Computed values

Tl3SbTe3 (P213)
functional: r2SCAN+rVV10
unit cell volume: 968.2 Å³
number of formula units Z: 4